{"formula": "Zr3NiO", "sg": "Cmcm, #63", "xc": "r2SCAN", "electric field gradient (EFG) Vzz at nickel nuclei [×10²¹ V/m²]": -5.29, "EFG asymmetry parameter η at the Ni site": 0.77, "modulus of the nickel nuclear quadrupole coupling e²Qq/h [MHz]": 20.7, "highest ν_NQR(Ni) [MHz]": 11.3, "electric field gradient (EFG) Vzz at oxygen nuclei [×10²¹ V/m²]": -1.05, "EFG asymmetry parameter η at the O site": 0.27}